Computed values

Compound; System; Method; Lattice thermal conductivity along c at 900 K by the Boltzmann equation in r2SCAN [W/(m K)]
gallium monoarsenide; temperature: 900; r²SCAN; 11.80